Simulation summary

## NaGeP (R3m)
r2SCAN+rVV10 results
volume: 21.6 Å³ per atom

## ZnSiN2 (R3m)
revPBE+D3(BJ) results
elastic constant C13: 95.85 GPa
elastic constant C33: 392.2 GPa
elastic constant C44: 74.00 GPa
Poisson's ratio (Hill average): 0.289
longitudinal speed of sound in a polycrystal: 8.049 km/s
transverse speed of sound in a polycrystal: 4.383 km/s